Simulation summary

We ran DFT-HSE06 on HfMo₂N₂ (Immm, #71) and found that its cell volume V is 117.7 Å³ and its number of atoms in the cell is 10. When W₃MoS₈ (Pm, #6) is calculated with r2SCAN+D3(BJ), the cell volume V is 215.1 Å³ and the number of formula units Z is 1. When TiNb₂AlC₂ (P6₃/mmc, #194) is calculated with PET-MAD-S 1.6 (machine-learned potential), the cell volume V (12 atoms) is 156.4 Å³. When W₂Se (C2/m, #12) is calculated with GFN1-xTB (tight binding), the cell volume V (24 atoms) is 453.3 Å³ and the volume per atom is 18.89 Å³. We ran AM05 on Ga4SnS7 (Pc) and found that its cell volume V is 562.6 Å³, its number of atoms in the cell is 24 and its volume per atom is 23.44 Å³. When WTeO6 (P4mm) is calculated with PET-OMat-S (machine-learned potential) (remark: doubtful), the cell volume V is 112.6 Å³ and the number of atoms in the cell is 8. When Nb₃Ag₂ (Fmmm, #69) is calculated with r2SCAN+D3(BJ)-ATM, the cell volume V (20 atoms) is 349.9 Å³. When ordered Cs₀.₅Na₀.₅ZnSb (P3̄m1, #164) is calculated with SevenNet-l3i5 (machine-learned potential), the cell volume V is 188.1 Å³ and the number of atoms in the cell is 6.